First-principles data

Task: estimate the r2SCAN+U result for Li$_{2}$TlCrF$_{6}$ (C2/c).
Answer: formation energy -2.89 eV/atom

Task: estimate the DFT-PBEsol result for Pb3CdS2Te2 (Pm).
Answer: formation energy -0.41 eV/atom

Task: estimate the DFT (r2SCAN) result for Rb$_{2}$LiPdF$_{6}$ (I4/mmm).
Answer: formation energy -2.51 eV/atom

Task: estimate the r2SCAN+SOC result for CdSnN$_{2}$ (R$\bar{3}$m).
Answer: formation energy 0.24 eV/atom